Calculated properties

Task: estimate the DFT (r2SCAN) result for W7Mo in Im-3m.
Answer: electron–phonon coupling constant λ 0.28, Σλ_ν/λ for the three lowest phonon branches (ν = 1–3) 11 %, superconducting critical temperature Tc 0.00 K, anisotropic Tc 0.00 K, electronic heat capacity coefficient renormalised by electron-phonon coupling 9.4 mJ/(K² mol of formula units) and electronic density of states N(EF) for both spin directions 0.39 per eV per atom

Task: estimate the r²SCAN+rVV10 result for Cs2MnNp2S6 in C2/m.
Answer: magnitude of ms(Mn) with SOC 4.40 Bohr magnetons and magnitude of ms(Np) with SOC 2.75 Bohr magnetons

Task: estimate the r²SCAN with HSE06 band edges result for Zn_i in BaZnP2O7 (barium zinc pyrophosphate) in P-1, triclinic (growth conditions giving the lowest defect formation energy) (remark: further charges may be stable).
Answer: formation energy at the VBM for charge state +2 -4.01 eV and formation energy at the VBM for charge state 0 3.77 eV

Q: What does r²SCAN + spin-orbit coupling give for p-type carriers in Al2S2Te in I4_1md, tetragonal?
A: The thermopower at 900 K for a doping level of 1e+18 cm⁻³ is 800 uV/K, the thermopower at 900 K for a doping level of 1e+19 cm⁻³ is 602 uV/K, the thermopower at 900 K for a doping level of 1e+20 cm⁻³ is 403 uV/K and the thermopower at 900 K for a doping level of 1e+21 cm⁻³ is 206 uV/K.

Q: What does rVV10 give for a sheet of TaSnSSe3 in Pm (4 layers) (remark: doubtful)?
A: The work function Φ is 5.4 eV.

Q: What does DFT (r2SCAN) give for perovskite yttrium scandate?
A: The E_form is -3.9 eV per atom.

Task: estimate the r²SCAN+rVV10 result for C7H5BrO2 in C2/c, monoclinic.
Answer: ΔE_hull 227 meV/atom, E_coh per atom 5.12 eV per atom and calculated density 2.09 g/cc

Q: What does r²SCAN+U+rVV10 give for ClHNiO in R3m, rhombohedral?
A: The volume is 12 Å^3/atom.

Q: What does DFT (r2SCAN) give for Al2GaInN3P in R3m, rhombohedral (m/n superlattice, m = 1, n = 1)?
A: The near-Fermi-level density of states (DOS, window half-width ≈ 0.4 eV) is 0.116 states/eV per atom.

Task: estimate the a dielectric-dependent hybrid + spin-orbit coupling result for the NaSbO3–KTaO3 heterointerface, pseudomorphic on SrTiO3(001).
Answer: valence band offset of NaSbO3 with respect to KTaO3 -0.515 eV, calculated band gap of NaSbO3 3.32 eV and calculated band gap of KTaO3 3.85 eV

Q: What does r²SCAN+rVV10 give for a L12 Ni3Si(111)/hexagonal GaS(0001) junction?
A: The closest atomic contact across the interface is 2.25 Å and the interface dipole Δ is 0.951 eV.

Task: estimate the DFT (r2SCAN) result for Hf3Pd4P3 in Pnma.
Answer: Re εr at 633 nm wavelength 11 and imaginary dielectric function ε2(633 nm) 22

Task: estimate the MACE-MPA-0 (machine-learned potential) result for ordered Mg0.5Hg0.5S in R-3m, rhombohedral.
Answer: C11 55.53 GPa, C12 27.44 GPa, C13 30.69 GPa, C33 189.5 GPa and C44 -0.24 GPa

Q: What does DFT (r2SCAN) give for CdHfIn2N4 in I-42m, tetragonal?
A: The calculated minimum direct band gap is 1.69 eV.

Q: What does DFT (r2SCAN) give for As3Ca2O2Sc4 in I4/mmm, tetragonal?
A: The bulk modulus B is 91 GPa.

Q: What does DFT (r2SCAN) give for Pt3Co2 in Cmmm?
A: The magnetization M is 1.1 μ_B/atom.